compound  space group  functional  unit cell volume [Å³]  number of atoms in the cell
TiNbVTaO8  Pm  MACE-MPA-0 (machine-learned potential)  140.7  12